Calculated properties

According to DFT (r2SCAN), Sr2FeCrAsO3 (P4/nmm) has a mean electron effective mass of 1.90 m_e.
At the r2SCAN+rVV10 level, P3BrCl14 (I4/m) shows a mean electron effective mass of 1.70 m_e.
According to HSE06 with spin-orbit coupling where it matters, over all directions, half-Heusler TaIrGe has a mean electron effective mass of 0.30 m_e.
At the DFT (r2SCAN) level, Ba3Sr4(BO3)3F5 (P63mc) shows a mean electron effective mass of 1.90 m_e.
At the r2SCAN+U level, NiGaAtO6 (P-31c) shows a mean electron effective mass of 0.35 m_e.
At the DFT (r2SCAN) level, CuGa3P2S2 (P-4m2) shows a mean electron effective mass of 0.17 m_e.
According to r2SCAN+rVV10, BaMgSnAs2 (Cmc21) has a mean electron effective mass of 0.40 m_e.
According to rVV10, C14H4S12 (P-1) (biaxial ε_∥ = -1.2%, (010) plane) (remark: doubtful) has a mean electron effective mass of 2.36 m_e.
At the vdW-DF3-opt1 level, C4H3F2N (Pbca) (at 1 GPa) shows a mean electron effective mass of 0.65 m_e.
At the DFT (r2SCAN) level, TlZrF5 (P21/c) shows a mean electron effective mass of 1.10 m_e.
At the r2SCAN+rVV10 level, CdSnBrCl3 (Cmcm) shows a mean electron effective mass of 0.55 m_e.
According to DFT (r2SCAN), Na2Y2B2TeO10 (P21/c) has a mean electron effective mass of 0.74 m_e.
At the DFT (r2SCAN) level, La2SnO5 (Pbam) shows a mean electron effective mass of 0.44 m_e.
According to DFT (r2SCAN), ordered Sn0.5Si0.5O2 (C2221) has a mean electron effective mass of 0.54 m_e.
At the DFT (r2SCAN) level, Ba5Bi5O13 (C2) shows a mean electron effective mass of 0.90 m_e.
According to HLE17, Sr2AlNbO6 (strontium aluminum niobate) (P4/mmm) (remark: doubtful) has a mean electron effective mass of 0.47 m_e.
According to DFT (r2SCAN), Cd6S2TeSe3 (Cm) has a mean electron effective mass of 0.11 m_e.
At the MN12-L level, SrTa2O6 (strontium metatantalate) (P4/mmm) (biaxial ε_∥ = +2%, (001) plane) (remark: doubtful) shows a mean electron effective mass of 0.44 m_e.
At the DFT (PBEsol) level, BaAl3GaO7 (P63) shows a mean electron effective mass of 0.39 m_e.
According to DFT (r2SCAN), LiAc4AuO8 (Cmmm) has a mean electron effective mass of 1.20 m_e.
According to DFT (r2SCAN), Ca2SbI (R-3m) has a mean electron effective mass of 0.41 m_e.
At the DFT (r2SCAN) level, Na3CoO2 (P42/mnm) shows a mean electron effective mass of 1.40 m_e.
At the r2SCAN+rVV10 level, CuAsCl (R-3m) shows a mean electron effective mass of 0.24 m_e.
According to DFT (r2SCAN), tetragonal platinum(II) sulfide has a mean electron effective mass of 0.98 m_e.
At the DFT (PBEsol) level, hollandite titanium dioxide shows a mean electron effective mass of 1.57 m_e. Measurements on TiO2 (anatase, I41/amd) find an electron mass of 1 m_e (smallest effective mass, slightly oxygen-deficient).
At the DFT (PBEsol) level, BeCuGaS3 (Cc) shows a mean electron effective mass of 0.24 m_e.
At the r2SCAN+U level, NiRuF5 (C2/c) shows a mean electron effective mass of 7.30 m_e.
According to DFT (r2SCAN), Cd2InSbO6 (R3) has a mean electron effective mass of 0.19 m_e.
According to DFT (r2SCAN), RbCaCoH6 (F-43m) has a mean electron effective mass of 0.98 m_e.
At the WC level, LiTaRuPb (F-43m) shows a mean electron effective mass of 0.49 m_e.
According to DFT (r2SCAN), KLiBeF4 (P63) has a mean electron effective mass of 0.67 m_e.
At the r2SCAN+rVV10 level, BiHg4Se2Cl5 (P21/c) shows a mean electron effective mass of 0.47 m_e.